Computed values

compound  space group  case  functional  frequency below which heat is carried in 100 nm grains (50%) [cm-1]  frequency below which heat is carried in 100 nm grains (90%) [cm-1]
Cs3Mg2Cl7  I4/mmm  at 300 K  r2SCAN+rVV10  49  214